DFT results

crystal, symmetry, system, functional, "electronic band gap used (HSE06 hybrid functional, spin-orbit effects included) [eV]"
tetragonal Be2SnGeAs4, I-4, -, r2SCAN's bands fitted to HSE06's (with spin-orbit coupling), 1.19
trigonal Mg3SeS2, P-3m1, "temperature: 600, bands: hse06, carriers: holes, doping: 19", r2SCAN's bands fitted to HSE06's (with spin-orbit coupling), 2.80
rhombohedral Sn2SbTe2, R3m, "temperature: 300, bands: hse06, carriers: electrons, doping: 19", r2SCAN's bands fitted to HSE06's (with spin-orbit coupling), 0.09